At the r²SCAN level, tetragonal Mn<sub>5</sub>SiB<sub>2</sub> [I4/mcm] shows a unit cell volume of 324.2 Å³ and a number of formula units Z of 4. According to HSE, cubic CaSe [Pm-3m] has a unit cell volume of 48.10 Å³ and a number of formula units Z of 1. At the r²SCAN level, monoclinic Ba<sub>2</sub>Ni<sub>2</sub>Sn<sub>2</sub>N [C2/m] shows a conventional cell volume (14 atoms) of 342.6 Å³ and a volume per atom of 24.47 Å³. According to GGA-PBE, TiTaC2 [R-3m] has a cell volume V (hexagonal axes, Z = 3) of 128.5 Å³. At the SevenNet-l3i5 (machine-learned potential) level, GaGe2Sb [I-42d] shows a unit cell volume of 429.5 Å³ and a number of atoms in the cell of 16. At the r²SCAN level, Na2YBiO4 [P2/m] shows a volume of the unit cell (8 atoms) of 115.3 Å³. At the r2SCAN+rVV10 level, hexagonal Ge<sub>2</sub>Sb<sub>2</sub>Te<sub>5</sub> shows a unit cell volume of 272.1 Å³ and a number of atoms in the cell of 9. According to r²SCAN, monoclinic In<sub>3</sub>Al<sub>2</sub>Ga<sub>2</sub>P<sub>2</sub>As<sub>5</sub> [Cm] has a cell volume (Z = 2) of 682.2 Å³ and a volume per atom of 24.36 Å³. According to r²SCAN, monoclinic Na<sub>2</sub>AcLuSe<sub>4</sub> [P2/m] has a volume of the conventional unit cell of 221.3 Å³ and a number of formula units Z of 1. At the GGA-PBEsol level, hexagonal Mg<sub>4</sub>PtAgGe<sub>2</sub> [P-6m2] shows a cell volume V (8 atoms) of 147.2 Å³ and a volume per atom of 18.40 Å³. According to r²SCAN, orthorhombic Ca<sub>8</sub>Pd<sub>5</sub>AuZn<sub>2</sub> [Fmm2] has a unit cell volume (64 atoms) of 1557 Å³ and a volume per atom of 24.32 Å³. At the PBEsol+D3(BJ) level, trigonal Cs<sub>2</sub>CeBr<sub>6</sub> [P-3m1] shows a unit-cell volume (Z = 1) of 304.4 Å³ and a volume per atom of 33.82 Å³. At the r²SCAN level, tetragonal BaSr<sub>4</sub>Mg [P4/mmm] shows a volume of the conventional unit cell of 311.3 Å³, a number of formula units Z of 1 and a volume per atom of 51.89 Å³. According to PET-OMAD-S (machine-learned potential), rhombohedral Al<sub>2</sub>NP [R-3m] has a unit-cell volume (hexagonal axes) of 141.9 Å³, a number of formula units Z of 3 and a volume per atom of 11.83 Å³. According to r2SCAN+rVV10, orthorhombic La<sub>2</sub>ZnInSe<sub>5</sub> [Cmc2<sub>1</sub>] has a conventional cell volume (36 atoms) of 904.0 Å³. At the HISS level, cubic Co<sub>2</sub>Si [Fm-3m] (remark: doubtful) shows a volume of the unit cell of 139.5 Å³, a number of atoms in the cell of 12 and a volume per atom of 11.63 Å³.